Calculated properties

monoclinic ErTiO3Cl (C2/m) by r²SCAN => unit cell volume (24 atoms) 350.2 Å³, volume per atom 14.59 Å³
monoclinic lithium titanium tin oxide (Li4TiSnO6) (C2/m) by SevenNet-0 (machine-learned potential) => unit cell volume (24 atoms) 244.5 Å³
LiSr4B3N6 (Im-3m) by r²SCAN => unit-cell volume 414.0 Å³, number of atoms in the cell 28
hexagonal strontium tin germanide (SrSnGe) (P6_3/mmc) by r²SCAN => cell volume 353.4 Å³, number of atoms in the cell 12, volume per atom 29.45 Å³